According to r2SCAN, GaPdMgBa (space group R3m, no. 160) has a wavelength of the reflectance dip of 440 nm and a reflectance at the dip of 25 %. At the r2SCAN level, CuCoY₂C (space group P4/mmm, no. 123) shows a wavelength of the reflectance dip of 560 nm and a reflectance at the dip of 43 %. At the r2SCAN level, Y3AgIn5 (space group P-62m) shows a wavelength of the reflectance dip of 580 nm and a reflectance at the dip of 49 %. According to r2SCAN, ZnMgSr₃ (space group Cmcm, no. 63) has a wavelength of the reflectance dip of 520 nm and a reflectance at the dip of 48 %. According to r2SCAN, Pt₃Mg₂Ge₂ (space group R3m, no. 160) has a wavelength of the reflectance dip of 420 nm and a reflectance at the dip of 39 %. According to r2SCAN, PdAgS₄ (space group P2/c, no. 13) has a wavelength of the reflectance dip of 440 nm and a reflectance at the dip of 26 %. According to r2SCAN, Zn₁₇AgZr (space group R3m, no. 160) has a wavelength of the reflectance dip of 630 nm and a reflectance at the dip of 63 %. At the r2SCAN level, La3Pt4Ge4 (space group Immm) shows a wavelength of the reflectance dip of 520 nm and a reflectance at the dip of 36 %. At the r2SCAN level, hexagonal InNi₂ shows a wavelength of the reflectance dip of 470 nm and a reflectance at the dip of 33 %. At the r2SCAN level, AlRuSc₂ (space group P4/mmm, no. 123) shows a wavelength of the reflectance dip of 490 nm and a reflectance at the dip of 49 %. At the r2SCAN level, SnIrRuSc (space group F4̄3m, no. 216) shows a wavelength of the reflectance dip of 520 nm and a reflectance at the dip of 42 %. At the r2SCAN level, Au₅Ag₃ (space group Pmm2, no. 25) shows a wavelength of the reflectance dip of 460 nm and a reflectance at the dip of 39 %. At the r2SCAN level, PtPd₃W₂ (space group Pmm2, no. 25) shows a wavelength of the reflectance dip of 520 nm and a reflectance at the dip of 55 %. According to r2SCAN, Al₅CoGd (space group P4/mmm, no. 123) has a wavelength of the reflectance dip of 610 nm and a reflectance at the dip of 46 %. According to r2SCAN, Al₄NiCa₂Si₂ (space group I4/mmm, no. 139) has a wavelength of the reflectance dip of 430 nm and a reflectance at the dip of 50 %. At the r2SCAN+rVV10 level, TlCu3Te3 (space group R-3) shows a wavelength of the reflectance dip of 550 nm and a reflectance at the dip of 19 %. According to r2SCAN, Sc4Rh5Ga (space group P4/mmm) has a wavelength of the reflectance dip of 410 nm and a reflectance at the dip of 32 %. At the r2SCAN level, ordered Ta₀.₈Nb₀.₂ (space group I4/m, no. 87) shows a wavelength of the reflectance dip of 560 nm and a reflectance at the dip of 38 %. At the r2SCAN level, ZnTi₂Hf (space group P4/mmm, no. 123) shows a wavelength of the reflectance dip of 440 nm and a reflectance at the dip of 49 %. At the r2SCAN level, Zn₂AuMg (space group Pmmn, no. 59) shows a wavelength of the reflectance dip of 690 nm and a reflectance at the dip of 63 %. According to r2SCAN, TaPd3Au2 (space group Cmmm) has a wavelength of the reflectance dip of 530 nm and a reflectance at the dip of 53 %. According to r2SCAN, ordered ScTe₀.₅Se₀.₅ (space group P6₃/mmc, no. 194) has a wavelength of the reflectance dip of 450 nm and a reflectance at the dip of 20 %. According to r2SCAN, gadolinium phosphide (space group Fm3̄m, no. 225) has a wavelength of the reflectance dip of 400 nm and a reflectance at the dip of 32 %. According to r2SCAN, SrCaRu2Ge2 (space group P4mm) has a wavelength of the reflectance dip of 460 nm and a reflectance at the dip of 37 %. At the r2SCAN level, PdRhHfSc (space group F4̄3m, no. 216) shows a wavelength of the reflectance dip of 480 nm and a reflectance at the dip of 26 %. According to r2SCAN, Nb2Pd9Cu (space group P4/mmm) has a wavelength of the reflectance dip of 450 nm and a reflectance at the dip of 61 %. According to r2SCAN, GaRhCrTi (space group F4̄3m, no. 216) has a wavelength of the reflectance dip of 470 nm and a reflectance at the dip of 50 %.